Calculated properties

KLiTl2Cl8 [I-4] | r²SCAN+rVV10 | effective mass of holes in the a–b plane: 4.0 m0
manganese bismuth selenide (Bi₂MnSe₄) [C2/m, no. 12] | r²SCAN+rVV10 | m* of holes at 13° from the c-axis: 0.49 m0 | hole effective mass at 13° from the normal to the bc plane: 0.68 m0 | hole effective mass along the b axis: 0.90 m0
V₃Ca₅O₁₃ [P6₃/m, no. 176] | r2SCAN | effective mass of holes in the a–b plane: 12 m0 | hole eff. mass (c direction): 7.7 m0
C13H8Br2ClN3O2 [P-1] | r²SCAN+rVV10 | hole mass 5° off [110]: 4.5 m0 | hole mass 29° off [11̄1]: 6.1 m0 | hole mass 21° off [11̄1̄]: 7.4 m0
NdPS4 [I41/acd] | r2SCAN | effective mass of holes in the a–b plane: 2.7 m0 | hole eff. mass (c direction): 1.5 m0
HgCaSrAs₂ [Cmc2₁, no. 36] | r²SCAN+rVV10 | effective mass of holes in the a direction: 0.12 m0 | hole effective mass along the b axis: 0.48 m0 | hole eff. mass (c direction): 0.83 m0
HgPb₂O₂F₂ [C2/m, no. 12] | r2SCAN | hole mass 23° off [101]: 1.0 m0 | hole mass 13° off [101̄]: 2.0 m0 | hole effective mass along the b axis: 5.0 m0
C₄H₆EuN₃O₇ [P3₂21, no. 154] | r²SCAN+rVV10 | effective mass of holes in the a–b plane: 20 m0